At the r2SCAN+rVV10 with HSE06 band edges level, Mg at the Cu position (Mg_Cu) in CuHg2AlTe4 [Pmn21] (at the allowed chemical potentials that minimize its formation energy) shows a formation energy in the +1 charge state with the Fermi level at the valence band maximum of -0.20 eV, a formation energy in the 0 charge state with the Fermi level at the valence band maximum of 0.80 eV and a formation energy in the -1 charge state with the Fermi level at the valence band maximum of 1.82 eV.

At the r2SCAN+rVV10 level, Cu2ZnNiTe4 [I-42m] shows a computed band gap of 0.00 eV.

According to r2SCAN+U, CoPO4 [P21] has an electron effective mass m_n* (density of states) of 11 mₑ, an effective DOS N_c (T = 300 K) of 9.2e+20 cm^-3, an energy separation to the next conduction band of the same spin of 0.00 eV, an effective mass of a hole (m*_h) of 7.2 mₑ, a m_h* (DOS) of 11 mₑ and a VB effective density of states at room temperature of 9.6e+20 cm^-3.

At the rev-vdW-DF2 level, Ba6InGaO10 [I-42m] (under biaxial strain of +3% in the (001) plane) shows a N(E) within ~0.4 eV of E_F of 1.106 states/eV per atom.

According to r2SCAN+SOC, Fe4Ni5 [I4/mmm] has a μ₀M_spin of 1.81 T.

At the r2SCAN shifted to the HSE06 gap level, Na7BiO6 [C2/m] shows a refractive index in the long-wavelength limit of 1.78, an electronic dielectric constant of 3.16, a refractive index at 589 nm of 1.85, a long-wavelength Δn of 0.019, a 589 nm birefringence of 0.026 and an Abbe number (ν_d) of 12.

At the r2SCAN with HSE06 band edges level, Cl on O's site in Li2O2 [P-62m] (site 2e at 0 0 0.31) shows a ZPL of the conduction-band-to-defect transition (initial charge state 0) of 2.69 eV, an E_rel (e⁻ capture at q = 0) of 1.75 eV, an average phonon energy for electron capture in charge state 0 of 68 meV, a S (Huang–Rhys, lower bound) for e⁻ capture at q = 0 of 25.9 and a classical electron capture barrier for charge state 0 of 0.12 eV.

At the r²SCAN level, MgP8N14 [Cmcm] shows a phosphorus 3p occupation number per atom of 1.5, a centroid of the occupied P 3p PDOS (E_VBM = 0) of -7.26 eV, a nitrogen 2p occupation number per atom of 4.3 and a centroid of the occupied N 2p PDOS (E_VBM = 0) of -4.01 eV.

According to r2SCAN shifted to the HSE06 gap, Na2CaRuO4 [Imma] has a refractive index at 589 nm for light polarized along a of 2.22, a refractive index along the b axis at 589 nm of 2.01 and a n_c(589 nm) of 2.26.

At the r²SCAN level, In2Se2S [I41md] shows a magnetization M of 0.00 Bohr magnetons per atom.

According to r²SCAN, Nb2Ni2Sn [P42/mnm] has a Ni local moment of 0.10 μ_B.

According to r2SCAN+rVV10, ordered Mg0.5Cd0.5Te [Pmn21] (evaluated at temperature T = 300 K) has a size of cubic forces relative to harmonic forces in per cent for classical thermal motion of 24, a four-phonon percentage of the total scattering rate of heat-carrying phonons of 23 and a tunnelling contribution as a percentage of thermal conductivity of 1.

According to r²SCAN, WCr8 [I4/mmm] has a volume per atom of 13.2 Å^3/atom.

According to r²SCAN, a (001) slab of orthorhombic RhSi (top layer Si, then Rh) has a work function of 4.79 eV.

At the mBEEF level, Mn2FePtCo2 [P4mm] shows a magnetization M of 2.31 Bohr magnetons per atom.

At the vdW-DF-cx level, Hf8PTe7Se32 [C2/m] shows a volume per atom of 25.6 Å^3/atom.